Computed values

compound & space group & method & result \\
\hline
PrFe2B6 & Immm & PBE & volume of the conventional unit cell (Z = 2) 165.8 Å³ \\
tetragonal Zr2TiAu & P4/mmm & EAM (force field) & volume of the unit cell 83.66 Å³; number of atoms in the cell 4; volume per atom 20.91 Å³ \\
tetragonal RbCuC2 & P4_2/mmc & HSE06 & unit-cell volume (8 atoms) 207.9 Å³ \\
tetragonal Ba10CaLa & I4/mmm & AM05 & unit cell volume 1243 Å³; number of atoms in the cell 24 \\
monoclinic Cr2Ta2C3 & C2/m & PET-OMat-S (machine-learned potential) & unit cell volume 153.6 Å³; number of formula units Z 2 \\
tetragonal Ta2MnFe5B2 & P4/mbm & PBE & unit-cell volume (20 atoms) 218.0 Å³ \\
orthorhombic CuAsO & Pnma & LDA & unit cell volume 168.1 Å³; number of atoms in the cell 12 \\
LaAg2Al & Fm-3m & r2SCAN+SOC & conventional cell volume 353.5 Å³; number of formula units Z 4; volume per atom 22.09 Å³ \\
tetragonal Sr2Pt3AgZn4 & P-4m2 & r2SCAN & cell volume (10 atoms) 198.8 Å³ \\
rhombohedral Y4Ag2ZnGa & R-3m & r2SCAN+rVV10 & volume of the unit cell (hexagonal axes) 554.3 Å³; number of formula units Z 3 \\
rhombohedral TiSi5C6 & R3 & r2SCAN & unit cell volume (hexagonal axes, Z = 3) 387.8 Å³; volume per atom 10.77 Å³ \\
monoclinic Ru2Se3S & P2_1 & HSE06 & cell volume 200.5 Å³; number of atoms in the cell 12 \\